Calculated properties

compound	space group	method	result
HfZrSSe3	Cm, no. 8	rVV10	unit cell volume 302.7 Å³; number of formula units Z 2
Pd4Ni2SnGe2	Pm, no. 6	GGA-PBEsol	unit cell volume 130.0 Å³; number of atoms in the cell 9; volume per atom 14.44 Å³
K2CaZrSe4	P2/m	PET-MAD-S 1.6 (machine-learned potential)	unit cell volume 224.0 Å³; number of atoms in the cell 8
BNH5F	Cmc21	DFT-LDA	unit cell volume (32 atoms) 219.9 Å³
NbRuSi	I4mm	AM05	unit cell volume 84.46 Å³; number of atoms in the cell 6; volume per atom 14.08 Å³
Nb3TiC3Si	P3m1, no. 156	GGA-PBE	unit cell volume (Z = 2) 197.8 Å³
HfSe3	P21/m, no. 11	rev-vdW-DF2	unit cell volume 187.4 Å³; number of atoms in the cell 8; volume per atom 23.43 Å³
zircon-type TmPO4	-	vdW-DF2	unit cell volume 293.8 Å³; number of formula units Z 4
BaB2C6	P6/mmm, no. 191	r²SCAN	unit cell volume 121.5 Å³; number of atoms in the cell 9
Ge2SiO6	P312	r2SCAN+rVV10	unit cell volume (Z = 1) 77.40 Å³
CaZnOS	P63mc, no. 186	PBE+D3	unit cell volume 136.7 Å³; number of atoms in the cell 8
Sr(N3)2	Fddd, no. 70	HSE	unit cell volume (Z = 8) 853.4 Å³
CrB-type ZrPt	-	B3LYP	unit cell volume (8 atoms) 157.7 Å³
K2NaSbS2Se2	Fmm2, no. 42	PET-OMAD-S+D3(BJ) (machine-learned potential)	unit cell volume (32 atoms) 812.2 Å³
RbFeCl4	Pnma	r2SCAN+U+rVV10	unit cell volume 713.3 Å³; number of formula units Z 4
Sc2Pd	Fd-3m, no. 227	r²SCAN	unit cell volume (Z = 32) 1929 Å³; volume per atom 20.09 Å³
CuTaO3	R-3, no. 148	r²SCAN	unit cell volume (hexagonal axes) 346.8 Å³; number of atoms in the cell 30
BaRhSi	P213	GGA-PBEsol	unit cell volume (Z = 4) 283.6 Å³
ordered Cd0.5Zn0.5Te	R3m, no. 160	TM	unit cell volume (hexagonal axes, 12 atoms) 371.9 Å³
SnB2O3F2	P3, no. 143	r2SCAN+rVV10	unit cell volume (Z = 3) 247.2 Å³; volume per atom 10.30 Å³
RbLa3Te4	P63/mmc, no. 194	r2SCAN+rVV10	unit cell volume 590.4 Å³; number of formula units Z 2; volume per atom 36.90 Å³
Zr2CSn	R-3m, no. 166	r2SCAN+SOC	unit cell volume (hexagonal axes) 218.7 Å³; number of atoms in the cell 12; volume per atom 18.23 Å³
WMoS3Se	P3m1, no. 156	GFN1-xTB (tight binding)	unit cell volume 106.4 Å³; number of atoms in the cell 6
ErRh3Ir3Ge4	P-6m2	r²SCAN	unit cell volume 170.2 Å³; number of formula units Z 1; volume per atom 15.47 Å³
CaSe2O5	C2/c, no. 15	MACE-MPA-0 (machine-learned potential)	unit cell volume (32 atoms) 557.1 Å³
TaNbN	P4/nmm, no. 129	r²SCAN	unit cell volume 78.54 Å³; number of atoms in the cell 6
DyFe3B2	P6/mmm	GGA-PBEsol	unit cell volume (6 atoms) 63.39 Å³; volume per atom 10.57 Å³
HgIn2Te3Se	Cm, no. 8	HSE	unit cell volume 484.7 Å³; number of atoms in the cell 14
ScAlO3	R-3c, no. 167	MACE-MPA-0 (machine-learned potential)	unit cell volume (hexagonal axes) 289.4 Å³; number of atoms in the cell 30
TiNbMoCo	Imm2, no. 44	r²SCAN	unit cell volume 120.0 Å³; number of atoms in the cell 8
BaBe2NiB2O6F2	P-3, no. 147	HSE	unit cell volume (14 atoms) 140.4 Å³
Fe3PtB	Pm-3m	r²SCAN	unit cell volume 59.55 Å³; number of atoms in the cell 5